With r²SCAN+rVV10, we obtain for CdIn3Sb3Te (space group R3m) a unit cell volume (hexagonal axes) of 834.5 Å³, a number of atoms in the cell of 24 and a volume per atom of 34.77 Å³. With GFN1-xTB (tight binding), we obtain for InP (indium phosphide) a unit cell volume of 213.3 Å³ and a number of formula units Z of 4. With PBE0, we obtain for InAl2B2As5 (space group Imm2) a volume of the conventional unit cell (20 atoms) of 391.9 Å³. Calculations on chalcopyrite MgSb2Si with r2SCAN yield a cell volume V of 482.4 Å³, a number of formula units Z of 4 and a volume per atom of 30.15 Å³. With optB88-vdW, we obtain for O6SnSr2Ti (space group P4/mmm) a unit-cell volume (Z = 1) of 130.6 Å³. With PBEsol, we obtain for GaOTh (space group Cmcm) a unit cell volume of 223.1 Å³ and a number of atoms in the cell of 12. With PBEsol, we obtain for AlPd6Sn2 (space group P-62m) a cell volume (Z = 1) of 143.6 Å³. Calculations on VFePt2 (space group P4/mmm) with r2SCAN yield a unit cell volume (Z = 1) of 55.80 Å³. Calculations on GaNb2Ti (space group P4_2/mmc) with r2SCAN yield a unit cell volume of 135.0 Å³, a number of formula units Z of 2 and a volume per atom of 16.87 Å³. With rev-vdW-DF2, we obtain for Mo3S3Se2Te (space group P3m1) a unit cell volume of 178.3 Å³, a number of atoms in the cell of 9 and a volume per atom of 19.81 Å³. With HSE06, we obtain for MnCuO2 (space group I4122) a cell volume V (16 atoms) of 186.9 Å³. With r2SCAN, we obtain for La2Pd5Sn2 (space group P4/mmm) a volume of the conventional unit cell of 191.3 Å³ and a number of formula units Z of 1. Calculations on SSeW (space group R3m) with GFN1-xTB (tight binding) yield a unit cell volume (hexagonal axes) of 157.8 Å³, a number of atoms in the cell of 9 and a volume per atom of 17.53 Å³. With PET-OMat-S (machine-learned potential), we obtain for spinel O4V3 (remark: not the ground state) a unit cell volume of 644.4 Å³, a number of formula units Z of 8 and a volume per atom of 11.51 Å³. With PBEsol, we obtain for HBO2 (metaboric acid) (space group P2_12_12_1) a volume of the unit cell of 112.5 Å³, a number of atoms in the cell of 16 and a volume per atom of 7.030 Å³. With r2SCAN, we obtain for FeNa2O6Te (space group P2_1/c) a cell volume V (20 atoms) of 213.2 Å³. Calculations on Ag2InS4Sr (space group I-42m) with r2SCAN yield a volume of the unit cell of 368.0 Å³, a number of atoms in the cell of 16 and a volume per atom of 23.00 Å³. Calculations on AgZnGaSe3 (space group Cm) with HSE06 yield a volume of the conventional unit cell (Z = 2) of 293.9 Å³ and a volume per atom of 24.49 Å³. Calculations on B3Eu4LiN6 (space group Im-3m) with PBE yield a unit cell volume of 394.0 Å³ and a number of atoms in the cell of 28. With r2SCAN, we obtain for BeFe8Mg3O16 (space group P6_3mc) a volume of the conventional unit cell of 576.8 Å³ and a number of atoms in the cell of 56. With PBE, we obtain for PbNiO3 (space group R3c) a unit cell volume (hexagonal axes, Z = 6) of 357.9 Å³. With r2SCAN, we obtain for Mg4Rh7Sb6 (space group Im-3m) a conventional cell volume of 614.7 Å³, a number of atoms in the cell of 34 and a volume per atom of 18.08 Å³. With SevenNet-0 (machine-learned potential), we obtain for MoN2Ti (space group Pmm2) a unit-cell volume (4 atoms) of 40.01 Å³. With r2SCAN, we obtain for SSc2 (space group P4/nmm) a volume of the conventional unit cell (6 atoms) of 123.0 Å³. With r2SCAN, we obtain for AsCsTeZn2 (space group I4mm) a unit cell volume of 287.2 Å³, a number of formula units Z of 2 and a volume per atom of 28.72 Å³. With EAM (force field), we obtain for AuPb4Pd (space group I422) (remark: doubtful: it relaxed to a cell whose proportions differ from the given one's by over 8%) a cell volume V of 308.3 Å³ and a number of atoms in the cell of 12. Calculations on Mo4Nb3W2 (space group P-3m1) with MACE-MPA-0 (machine-learned potential) yield a unit cell volume (9 atoms) of 148.9 Å³. With r²SCAN+U, we obtain for Fe3KO6 (space group C2/m) a conventional cell volume (20 atoms) of 289.0 Å³ and a volume per atom of 14.45 Å³. With SevenNet-l3i5 (machine-learned potential), we obtain for GeN2OSi (space group Cc) a unit cell volume (20 atoms) of 262.3 Å³. With MACE-MPA-0 (machine-learned potential), we obtain for Au3Mo2Pt3 (space group P4mm) a volume of the conventional unit cell of 133.6 Å³ and a number of atoms in the cell of 8. With r²SCAN+rVV10, we obtain for Cd2HgMgTe4 (space group C2) a cell volume of 515.0 Å³ and a number of formula units Z of 2. Calculations on Br4Cl2Cs2Pd (space group I4/mmm) with r²SCAN+rVV10 yield a conventional cell volume of 567.7 Å³, a number of formula units Z of 2 and a volume per atom of 31.54 Å³.